[PBEsol] tetragonal LaHfIr2 (P4/mmm): directionally averaged resistivity–mean free path product = 9.757 10⁻¹⁶ Ω m², bulk resistivity × MFP, basal plane = 10.17 10⁻¹⁶ Ω m², ρ × λ parallel to the c axis = 9.023 10⁻¹⁶ Ω m², Poisson's ratio (Voigt–Reuss–Hill average) = 0.369, longitudinal wave velocity of the polycrystalline aggregate = 3.754 km s⁻¹, aggregate shear-wave velocity V_S = 1.708 km s⁻¹
[PBEsol] rhombohedral LaZnGa2 (R-3m): directionally averaged resistivity–mean free path product = 18.59 10⁻¹⁶ Ω m², bulk resistivity × MFP, basal plane = 18.89 10⁻¹⁶ Ω m², ρ × λ parallel to the c axis = 18.04 10⁻¹⁶ Ω m², Poisson's ratio (Voigt–Reuss–Hill average) = 0.252, longitudinal wave velocity of the polycrystalline aggregate = 4.394 km s⁻¹, aggregate shear-wave velocity V_S = 2.529 km s⁻¹